| compound | theory | calculated bandgap of WSi₂N₄ [eV] | calculated bandgap of MgCl₂ [eV] |
|---|---|---|---|
| MgCl2 on WSi2N4 | HSE06 with r2SCAN's spin-orbit shift | 2.73 | 7.44 |